First-principles data

crystal  symmetry  system  functional  result
AlSCl  R3m, #160  +1.6% uniaxial deformation along [112̄0], cell otherwise fixed  DD-r2SCANH  computed lowest direct band-gap energy E_dir 6.364 eV; median energy of optical transitions 10.66 eV
Sr₂Sc₂(B₂O₅)(BO₃)₂  P1̄, #2  europium on the strontium site  r2SCAN with HSE06 band edges  number of singly occupied orbitals in the +1 charge state 6; number of singly occupied orbitals in the 0 charge state 7
RbVF₄·2H₂O  C2/c, #15  -  r2SCAN+U  K/G 2.32; v_l 3.66 km/s; transverse acoustic velocity 1.92 km/s; average sound speed v_avg 2.14 km/s; Debye temperature θ_D 281 K; minimum phonon thermal conductivity 0.81 W/m-K
ZnSeO₃  P2₁/c, #14  -  r²SCAN  bulk modulus B 50 GPa